compound; space group; functional; resistivity at 300 K [μΩ cm]; measured
β-brass (CuZn); -; DFT (r2SCAN); 4; resistivity 6 μΩ cm (298 K)
tetragonal YNi4As2; No. 136; DFT (r2SCAN); 41; -